DFT results

r2SCAN+rVV10 with HSE06 band edges predicts that a S monovacancy (V<sub>S</sub>) in La<sub>3</sub>SbS<sub>6</sub> (space group Cmc2<sub>1</sub>) (at (0.16, 0.24, 0.78) on the 8b Wyckoff position) (remark: further charges may be stable) has a structural relaxation energy after a defect of charge +2 captures an electron of 0.66 eV, a mean phonon energy ħω for electron capture at q = +2 of 20 meV, a classical barrier for nonradiative electron capture in the +2 charge state of 0.09 eV and an emission linewidth at 300 K for electron capture by the +2 charge state of 0.45 eV.